Computed values

DFT-r2SCAN predicts that ZnPt2Li [Fm-3m] has a density of 14.39 g/cm³, a cohesive energy of 4.24 eV/atom and a states at Fermi level of 0.28 per eV per atom.

r2SCAN+rVV10 predicts that MoZnPb2O6 [Cm] has a density of 8.41 g/cm³, an energy above competing phases of 49 meV/atom and a cohesive energy of 4.84 eV/atom.

DFT-r2SCAN gives W2Sr3O9 [R-3m] a density of 7.15 g/cm³, an energy above competing phases of 23 meV/atom and a cohesive energy of 6.26 eV/atom.

r2SCAN+rVV10 predicts that lithium tetrachlorogallate (LiGaCl4) [P21/c] has a magnetic moment of 0.00 μB per atom.

DFT-PBE predicts that MAX phase Zr2BSe (non-spin-polarized) has a density of 6.43 g/cm³, a cohesive energy of 6.42 eV/atom and a states at Fermi level of 0.49 per eV per atom.

As measured, BaWO4 (I41/a) has a bulk modulus of 57 GPa. PET-OMat-S (machine-learned potential) gives tetragonal barium tungstate a bulk modulus of 54 GPa.

PET-OMAD-S (machine-learned potential) gives Mo2RuCu [P4mm] a lowest optical phonon at the zone centre (negative if imaginary) of 106.0 cm⁻¹.

DFT-r2SCAN predicts that a (110) slab of Zn4P6ON12 [I-43m] (remark: may be polar) has a surface energy of 2.20 J/m².

DFT-HSE06 predicts that AcNbO4 [I41/a] has a formation energy of -3.26 eV per atom.

r2SCAN with spin-orbit coupling gives SrCd2P2 [P-3m1] an inversion energy by r2SCAN (negative if inverted) of 1.21 eV.

As measured, InP (sphalerite, F-43m) at ambient pressure has a band gap of 1.35 eV (at Γ). GW (G₀W₀@PBE) gives zinc-blende indium phosphide [F-43m] (pressure: 2 GPa) a theoretical smallest direct gap of 1.379 eV.

DD-r2SCANH with spin-orbit coupling gives Nb6Mg3O11 [P-3m1] a theoretical band gap of 1.44 eV.

DFT-r2SCAN predicts that Al4Y3C5 [P63/mmc] has a volume of 13.5 Å³ per atom.

Measurements on ScMnO3 (hexagonal, P63cm) find an ordered moment of 4 μB (for Mn, 4.2 K, approximate). r2SCAN+U+rVV10 predicts that ScMnO3 [P-1] has a largest atomic moment of 3.30 μB, a magnetisation of 0.00 T and a lead of parallel spins over the best other order of -16 meV per magnetic atom.

DFT-r2SCAN predicts that yttrium fluorocarbonate (Y(CO3)F) [P-62c] has a density of 4.44 g/cm³, an energy above competing phases of -25 meV/atom and a cohesive energy of 6.44 eV/atom.

DFT-PBEsol gives RhMoNbTi [F-43m] a density of 9.202 g/cm³, a mean distance to the nearest neighbour of 2.710 Å, a lattice constant a of 6.259 Å and a mean distance from the Rh site to its 8 nearest neighbours of 2.710 Å.

r2SCAN+rVV10 predicts that a (105) slab of anti-ThCr2Si2-type BiLa2O2 has a surface energy of 1.05 J/m².

DFT (LDA) predicts that silver nitrate (AgNO3) [R-3c] has a hole mass (harmonic mean over directions) of 2.163 m_e.

r2SCAN+rVV10 predicts that TaSiICl7 [Pm] has a volume of 29.5 Å³ per atom.

DFT-PBEsol gives Al2Ga3InP6 [P-4m2] (-3% (110) biaxial strain) (remark: doubtful) a static dielectric constant of 12.1.

r2SCAN+U predicts that InNiNaF6 [P42nm] has a density of 4.43 g/cm³ and an energy above competing phases of 4 meV/atom.

DFT-r2SCAN predicts that beta1-Cu3Al [Fm-3m] (at 20 GPa) has a density of states within about 0.2 eV of the Fermi level of 0.241 states/eV per atom, a mean Fermi velocity of 12.42 10⁵ m/s, a Drude plasma energy (mean over directions) of 9.643 eV and a resistivity times mean free path, ρλ (mean over directions) of 6.725 10⁻¹⁶ Ω m².

DFT (LDA) predicts that CuCaSi [P63/mmc] has a magnetic moment of 0.00 μB per atom.

DFT-r2SCAN gives HfO2: polar orthorhombic HfO2 with 1 Al, 1 La and 1 O added, and 2 Hf removed, in charge state −2, structure 9a4edd an energy from the start of -0.29 eV.